Computed values

With HSE06, we obtain for ScIr2Ga2 (space group I4/mmm, tetragonal) a unit cell volume of 169.4 Å³ and a number of formula units Z of 2.
With WC, we obtain for MgSi2 (space group R-3m, rhombohedral) a volume of the unit cell (hexagonal axes, 9 atoms) of 171.8 Å³.
With LDA, we obtain for ScZnGa5 (space group P4/mmm) a unit cell volume (7 atoms) of 117.4 Å³ and a volume per atom of 16.77 Å³.
Calculations on La2NbRh3As4 (space group P-4m2, tetragonal) with r²SCAN yield a unit cell volume (10 atoms) of 193.4 Å³.
With r²SCAN, we obtain for zirconium nickel tin half-Heusler a cell volume of 228.7 Å³ and a number of atoms in the cell of 12.
Calculations on Hf5TaCo6 (space group Immm, orthorhombic) with r²SCAN yield a unit cell volume of 375.4 Å³ and a number of atoms in the cell of 24.
Calculations on C16H4F6P2Te2 (space group P-1, triclinic) with r2SCAN+rVV10 yield a cell volume V of 395.0 Å³ and a number of formula units Z of 1.
Calculations on GaY4N5 (space group Imm2) with PET-OMat-S+D3(BJ) (machine-learned potential) yield a unit cell volume (Z = 2) of 331.7 Å³.